First-principles data

According to r2SCAN meta-GGA, NaCuO2 (C2/m) has a volume of the unit cell (Z = 2) of 91.04 Å³.
According to r2SCAN meta-GGA, BiSnIn2Au (P3m1) has a volume of the unit cell of 136.8 Å³ and a number of formula units Z of 1.
At the r²SCAN+rVV10 level, C22H40N14S4 (P-1) shows a volume of the unit cell of 758.4 Å³, a number of atoms in the cell of 80 and a volume per atom of 9.480 Å³.
At the r2SCAN meta-GGA level, Ta4ZrC5 (R-3m) shows a volume of the unit cell (hexagonal axes) of 344.4 Å³, a number of formula units Z of 3 and a volume per atom of 11.48 Å³.
At the SevenNet-0 (machine-learned potential) level, W3Nb (P2/m) shows a volume of the unit cell of 66.48 Å³ and a number of formula units Z of 1.
According to rVV10, C6N6Se3 (P21/m) has a volume of the unit cell (Z = 2) of 481.6 Å³.
At the r2SCAN meta-GGA level, InPtSr (Pnma) shows a volume of the unit cell (Z = 4) of 294.1 Å³.
At the PET-OMat-S (machine-learned potential) level, In2Ga2PSb3 (Pmm2) shows a volume of the unit cell (8 atoms) of 244.9 Å³ and a volume per atom of 30.61 Å³.